Computed values

At the PBEsol level, Co13La in #226 shows a current-weighted electron mean free path at room temperature of 16 nm and a net majority-spin polarisation of the electric current of 94 %.